Computed values

CrMo3Ru2 (space group R-3m), +2.4% biaxial strain in the (11-20) plane by HSE06 → near-Fermi-level density of states (DOS, window half-width ≈ 0.2 eV) 0.543 states/eV per atom, energy difference ΔE with respect to the unstrained lattice 23.37 meV atom⁻¹, average in-plane normal stress (+ tensile, − compressive) 10.48 GPa
Sc2Pd2Ga (space group Immm) by r2SCAN → Sc 3d electron count per atom (filled states) 1.7, occupied Sc 3d band centre relative to EF -2.22 eV, Pd 4d electron count per atom (filled states) 9.2, occupied Pd 4d band centre relative to EF -3.88 eV, Ga 4s electron count per atom (filled states) 1.3, occupied Ga 4s band centre relative to EF -6.82 eV
Mn2CuAu9 (space group P4/mmm) by r2SCAN → maximum spin moment within an atomic sphere 4.39 μB
chalcopyrite CuGaS2 by r2SCAN → Ga quadrupolar coupling constant CQ (absolute value) 1.76 MHz, maximum gallium nuclear quadrupole resonance (NQR) frequency 0.882 MHz, EFG Vzz (S) -7.37 ×10²¹ V/m², quadrupole asymmetry parameter for sulfur 0.83, S quadrupolar coupling constant CQ (absolute value) 12.4 MHz, maximum sulfur nuclear quadrupole resonance (NQR) frequency 6.85 MHz